DFT results

r2SCAN+rVV10 predicts that the (10-11) face of K<sub>4</sub>MgBr<sub>6</sub> [R-3c] has a surface energy σ of 0.29 J/m^2. r2SCAN meta-GGA gives the (112) face of La<sub>8</sub>Pd<sub>9</sub>Se<sub>12</sub> [I-42d] a surface energy σ of 0.70 J/m^2.